At the r2SCAN+rVV10 level, Hg2(H2S)(SH) [P1] shows an E above hull of 112 meV per atom, a cohesion energy of 2.13 eV/atom, a DOS(E_F) of 0.07 per eV per atom, a bare electronic specific heat coefficient γ of 1.12 mJ/(mol K²), a density ρ of 5.63 g/cm^3 and a formation energy with SOC of -0.033 eV/atom.

At the r2SCAN level, La2CuGe3 [Pmm2] shows an E above hull of 35 meV per atom, a cohesion energy of 4.69 eV/atom, a DOS(E_F) of 0.46 per eV per atom, a bare electronic specific heat coefficient γ of 6.42 mJ/(mol K²) and a density ρ of 6.82 g/cm^3.

According to r2SCAN, Zr2Ta4C3As3 [C2/c] has an E above hull of 38 meV per atom, a cohesion energy of 7.08 eV/atom, a DOS(E_F) of 0.22 per eV per atom, a bare electronic specific heat coefficient γ of 6.4 mJ/(mol K²), a density ρ of 10.89 g/cm^3 and a formation energy with SOC of -0.857 eV/atom.

At the r2SCAN level, Hf3Pd4Bi2Sb2 [I-42m] shows a 50 K vibrational entropy of 56 J/(mol K), a 100 K vibrational entropy of 166 J/(mol K), a 200 K vibrational entropy of 328 J/(mol K), a 298 K vibrational entropy of 431 J/(mol K), a 600 K vibrational entropy of 619 J/(mol K) and a 1000 K vibrational entropy of 759 J/(mol K).

At the r2SCAN level, Ti3PdC [Cmcm] shows an E above hull of 13 meV per atom, a cohesion energy of 5.84 eV/atom, a DOS(E_F) of 0.58 per eV per atom, a bare electronic specific heat coefficient γ of 6.85 mJ/(mol K²) and a density ρ of 6.15 g/cm^3.

At the r2SCAN level, TiPdAg [P4/nmm] shows an E above hull of 24 meV per atom, a cohesion energy of 4.23 eV/atom, a DOS(E_F) of 0.52 per eV per atom, a bare electronic specific heat coefficient γ of 3.66 mJ/(mol K²) and a density ρ of 8.93 g/cm^3.

At the PBEsol+DMFT level, NiAgZn4 [C2/m] shows a Sommerfeld constant of 4.650 mJ/(mol K²).

According to r2SCAN+rVV10, Mg2Al2Se3S2 [P-3m1] has a C_V at 50 K of 47.7 J/(mol K), a C_V at 100 K of 114.3 J/(mol K), a C_V at 200 K of 178.2 J/(mol K), a C_V at 298 K of 199.8 J/(mol K), a C_V at 600 K of 217.8 J/(mol K) and a C_V at 1000 K of 222.3 J/(mol K).

At the r2SCAN+rVV10 level, Ca4GeBr5 [C2/m] shows an E above hull of 54 meV per atom, a cohesion energy of 3.89 eV/atom, a DOS(E_F) of 0.26 per eV per atom, a bare electronic specific heat coefficient γ of 6.0 mJ/(mol K²) and a density ρ of 3.39 g/cm^3.

According to r2SCAN, Y4Si7 [C2/m] has an E above hull of 68 meV per atom, a cohesion energy of 5.10 eV/atom, a DOS(E_F) of 0.44 per eV per atom, a bare electronic specific heat coefficient γ of 11.4 mJ/(mol K²) and a density ρ of 4.15 g/cm^3.

At the PBEsol+DMFT level, ZrTiSi [I4/mmm] shows a Sommerfeld constant of 8.244 mJ/(mol K²).

At the r2SCAN level, TiMnIrSi [F-43m] shows a 50 K vibrational entropy of 4.0 J/(mol K), a 100 K vibrational entropy of 20.8 J/(mol K), a 200 K vibrational entropy of 61.6 J/(mol K), a 298 K vibrational entropy of 94.4 J/(mol K), a 600 K vibrational entropy of 159.6 J/(mol K) and a 1000 K vibrational entropy of 209.2 J/(mol K).